DFT results

Compound	Symmetry	Functional	Result	observed
YPd	Cmcm, orthorhombic	r2SCAN	energy above hull (E$_{hull}$) 0.0 meV per atom; E$_{coh}$ per atom 5.03 eV per atom; electronic DOS g(E$_F$) 0.65 per eV per atom; bare Sommerfeld coefficient 3.06 mJ/(mol K²); mass density 7.27 g/cc	-
La$_2$PdGa$_3$	P6$_3$/mmc, hexagonal	r2SCAN	energy above hull (E$_{hull}$) 106 meV per atom; E$_{coh}$ per atom 4.16 eV per atom; electronic DOS g(E$_F$) 0.44 per eV per atom; bare Sommerfeld coefficient 6.24 mJ/(mol K²); mass density 7.82 g/cc	-
BiMgFe$_2$O$_6$	R3, rhombohedral	r2SCAN+U	energy above hull (E$_{hull}$) 85 meV per atom; electronic DOS g(E$_F$) 0.07 per eV per atom; bare Sommerfeld coefficient 1.6 mJ/(mol K²); mass density 6.47 g/cc; ΔE$_f$ with SOC -1.704 eV per atom	-
SrZn$_4$Ga$_2$	Cmmm, orthorhombic	r2SCAN	energy above hull (E$_{hull}$) 68 meV per atom; E$_{coh}$ per atom 2.18 eV per atom; electronic DOS g(E$_F$) 0.27 per eV per atom; bare Sommerfeld coefficient 4.55 mJ/(mol K²); mass density 6.31 g/cc	-
HfNi2Pt	Cmcm	r2SCAN	energy above hull (E$_{hull}$) 0.0 meV per atom; E$_{coh}$ per atom 6.09 eV per atom; electronic DOS g(E$_F$) 0.23 per eV per atom; bare Sommerfeld coefficient 2.16 mJ/(mol K²); mass density 14.74 g/cc; ΔE$_f$ with SOC -0.747 eV per atom	-
Mg$_2$Ni$_3$Ge$_2$	R3m, rhombohedral	r2SCAN	energy above hull (E$_{hull}$) 63 meV per atom; E$_{coh}$ per atom 3.89 eV per atom; electronic DOS g(E$_F$) 0.50 per eV per atom; bare Sommerfeld coefficient 8.26 mJ/(mol K²); mass density 6.33 g/cc	-
Mg$_4$Ag$_{15}$Sn	P4/mmm, tetragonal	r2SCAN	energy above hull (E$_{hull}$) 13 meV per atom; E$_{coh}$ per atom 2.75 eV per atom; electronic DOS g(E$_F$) 0.32 per eV per atom; bare Sommerfeld coefficient 15.4 mJ/(mol K²); mass density 8.59 g/cc; ΔE$_f$ with SOC -0.092 eV per atom	-
EuCr(PO$_4$)$_2$	C2/c, monoclinic	r2SCAN+U	energy above hull (E$_{hull}$) 2 meV per atom; electronic DOS g(E$_F$) 0.43 per eV per atom; bare Sommerfeld coefficient 12.2 mJ/(mol K²); mass density 4.56 g/cc	-
K$_3$Sc$_2$HfTe$_6$	C2/m, monoclinic	r2SCAN+rVV10	energy above hull (E$_{hull}$) 16 meV per atom; E$_{coh}$ per atom 4.08 eV per atom; electronic DOS g(E$_F$) 0.44 per eV per atom; bare Sommerfeld coefficient 12.5 mJ/(mol K²); mass density 5.07 g/cc; ΔE$_f$ with SOC -1.329 eV per atom	-
CaRh3ZnGa	P-6m2	r2SCAN	energy above hull (E$_{hull}$) 77 meV per atom; E$_{coh}$ per atom 4.33 eV per atom; electronic DOS g(E$_F$) 0.47 per eV per atom; bare Sommerfeld coefficient 6.66 mJ/(mol K²); mass density 7.91 g/cc	-
Mg$_6$AlSn	P4/mmm, tetragonal	r2SCAN	energy above hull (E$_{hull}$) 37 meV per atom; E$_{coh}$ per atom 2.21 eV per atom; electronic DOS g(E$_F$) 0.37 per eV per atom; bare Sommerfeld coefficient 6.96 mJ/(mol K²); mass density 2.82 g/cc; ΔE$_f$ with SOC -0.066 eV per atom	-
CaLa4Sn15	P4/mmm	r2SCAN	energy above hull (E$_{hull}$) 13 meV per atom; E$_{coh}$ per atom 3.85 eV per atom; electronic DOS g(E$_F$) 0.60 per eV per atom; bare Sommerfeld coefficient 28.4 mJ/(mol K²); mass density 7.19 g/cc; ΔE$_f$ with SOC -0.518 eV per atom	-
Mg$_8$Ag	I4/mmm, tetragonal	r2SCAN	energy above hull (E$_{hull}$) 45 meV per atom; E$_{coh}$ per atom 1.86 eV per atom; electronic DOS g(E$_F$) 0.38 per eV per atom; bare Sommerfeld coefficient 8.10 mJ/(mol K²); mass density 2.61 g/cc	-
SrPt2InGe	P4/nmm	r2SCAN	energy above hull (E$_{hull}$) 0.0 meV per atom; E$_{coh}$ per atom 4.75 eV per atom; electronic DOS g(E$_F$) 0.50 per eV per atom; bare Sommerfeld coefficient 5.90 mJ/(mol K²); mass density 10.41 g/cc; ΔE$_f$ with SOC -0.832 eV per atom	-
KLa4Te5	Immm	r2SCAN+rVV10	energy above hull (E$_{hull}$) 16 meV per atom; E$_{coh}$ per atom 4.82 eV per atom; electronic DOS g(E$_F$) 0.45 per eV per atom; bare Sommerfeld coefficient 10.7 mJ/(mol K²); mass density 5.88 g/cc; ΔE$_f$ with SOC -1.781 eV per atom	-
V$_2$Pd$_8$In	C2/m, monoclinic	r2SCAN	energy above hull (E$_{hull}$) 46 meV per atom; E$_{coh}$ per atom 4.38 eV per atom; electronic DOS g(E$_F$) 0.73 per eV per atom; bare Sommerfeld coefficient 19.0 mJ/(mol K²); mass density 10.65 g/cc	-
MgSn$_2$	Fddd, orthorhombic	r2SCAN	energy above hull (E$_{hull}$) 169 meV per atom; E$_{coh}$ per atom 2.71 eV per atom; electronic DOS g(E$_F$) 0.43 per eV per atom; bare Sommerfeld coefficient 3.06 mJ/(mol K²); mass density 5.83 g/cc; ΔE$_f$ with SOC 0.042 eV per atom	-
Hf$_5$Ge$_2$Si$_2$	Cmce, orthorhombic	r2SCAN	energy above hull (E$_{hull}$) 19 meV per atom; E$_{coh}$ per atom 6.22 eV per atom; electronic DOS g(E$_F$) 0.58 per eV per atom; bare Sommerfeld coefficient 12.24 mJ/(mol K²); mass density 10.91 g/cc; ΔE$_f$ with SOC -0.789 eV per atom	-
Ti$_3$AlO	Pm$\bar{3}$m, cubic	r2SCAN	energy above hull (E$_{hull}$) 85 meV per atom; E$_{coh}$ per atom 5.40 eV per atom; electronic DOS g(E$_F$) 0.99 per eV per atom; bare Sommerfeld coefficient 11.60 mJ/(mol K²); mass density 4.47 g/cc	-
Co$_3$Al	Fm$\bar{3}$m, cubic	r2SCAN	energy above hull (E$_{hull}$) 43 meV per atom; E$_{coh}$ per atom 4.67 eV per atom; electronic DOS g(E$_F$) 0.68 per eV per atom; bare Sommerfeld coefficient 6.44 mJ/(mol K²); mass density 7.48 g/cc	-
Cu2AlSeS2	Cc	r2SCAN	energy above hull (E$_{hull}$) 34 meV per atom; E$_{coh}$ per atom 3.98 eV per atom; electronic DOS g(E$_F$) 0.55 per eV per atom; bare Sommerfeld coefficient 7.74 mJ/(mol K²); mass density 4.31 g/cc	-
TaNbRhIr	I$\bar{4}$m2, tetragonal	r2SCAN	energy above hull (E$_{hull}$) 39 meV per atom; E$_{coh}$ per atom 7.30 eV per atom; electronic DOS g(E$_F$) 0.68 per eV per atom; bare Sommerfeld coefficient 6.36 mJ/(mol K²); mass density 15.02 g/cc; ΔE$_f$ with SOC -0.564 eV per atom	-
FeNi	C2/m, monoclinic	r2SCAN	energy above hull (E$_{hull}$) 46 meV per atom; E$_{coh}$ per atom 4.72 eV per atom; electronic DOS g(E$_F$) 0.74 per eV per atom; bare Sommerfeld coefficient 3.50 mJ/(mol K²); mass density 8.46 g/cc	FeNi (tetrataenite, P4/mmm): density = 8.28 g/cm³
SrPd$_5$Si$_2$	Immm, orthorhombic	r2SCAN	energy above hull (E$_{hull}$) 2 meV per atom; E$_{coh}$ per atom 4.69 eV per atom; electronic DOS g(E$_F$) 0.38 per eV per atom; bare Sommerfeld coefficient 7.20 mJ/(mol K²); mass density 8.15 g/cc	-
Ti4Co3Zn	Pmmm	r2SCAN	energy above hull (E$_{hull}$) 37 meV per atom; E$_{coh}$ per atom 4.63 eV per atom; electronic DOS g(E$_F$) 0.60 per eV per atom; bare Sommerfeld coefficient 11.36 mJ/(mol K²); mass density 6.51 g/cc	-
ZrSb	Cmcm, orthorhombic	r2SCAN	energy above hull (E$_{hull}$) 0.0 meV per atom; E$_{coh}$ per atom 4.93 eV per atom; electronic DOS g(E$_F$) 0.63 per eV per atom; bare Sommerfeld coefficient 2.96 mJ/(mol K²); mass density 7.44 g/cc; ΔE$_f$ with SOC -0.815 eV per atom	-
Zr2V3Fe	P63/mmc	r2SCAN	energy above hull (E$_{hull}$) 7 meV per atom; E$_{coh}$ per atom 5.06 eV per atom; electronic DOS g(E$_F$) 0.81 per eV per atom; bare Sommerfeld coefficient 11.46 mJ/(mol K²); mass density 6.66 g/cc	-
Ni2Rh4Zn	C2/m	r2SCAN	energy above hull (E$_{hull}$) 56 meV per atom; E$_{coh}$ per atom 4.72 eV per atom; electronic DOS g(E$_F$) 0.97 per eV per atom; bare Sommerfeld coefficient 16.03 mJ/(mol K²); mass density 10.93 g/cc	-
GdMnFeSi$_2$	I$\bar{4}$m2, tetragonal	r2SCAN	energy above hull (E$_{hull}$) 1 meV per atom; E$_{coh}$ per atom 4.83 eV per atom; electronic DOS g(E$_F$) 0.21 per eV per atom; bare Sommerfeld coefficient 2.45 mJ/(mol K²); mass density 6.66 g/cc	-
Ni$_2$SbSe$_3$	R$\bar{3}$m, rhombohedral	r2SCAN+rVV10	energy above hull (E$_{hull}$) 102 meV per atom; E$_{coh}$ per atom 3.70 eV per atom; electronic DOS g(E$_F$) 0.46 per eV per atom; bare Sommerfeld coefficient 6.48 mJ/(mol K²); mass density 6.78 g/cc; ΔE$_f$ with SOC -0.250 eV per atom	-
Y$_2$Pd$_3$GaAl$_4$	P$\bar{4}$m2, tetragonal	r2SCAN	energy above hull (E$_{hull}$) 72 meV per atom; E$_{coh}$ per atom 4.60 eV per atom; electronic DOS g(E$_F$) 0.55 per eV per atom; bare Sommerfeld coefficient 13.0 mJ/(mol K²); mass density 6.06 g/cc	-
ScHf$_3$Fe$_4$	R$\bar{3}$m, rhombohedral	r2SCAN	energy above hull (E$_{hull}$) 120 meV per atom; E$_{coh}$ per atom 5.29 eV per atom; electronic DOS g(E$_F$) 0.25 per eV per atom; bare Sommerfeld coefficient 4.64 mJ/(mol K²); mass density 11.07 g/cc; ΔE$_f$ with SOC -0.084 eV per atom	-